First-principles data

K3Tm(PO4)2 in P21/m by DFT-r2SCAN → vibrational entropy (50 K) 22 J/(mol K), vibrational entropy (100 K) 87 J/(mol K), vibrational entropy (200 K) 206 J/(mol K), vibrational entropy (298 K) 297 J/(mol K), vibrational entropy (600 K) 496 J/(mol K), vibrational entropy (1000 K) 661 J/(mol K)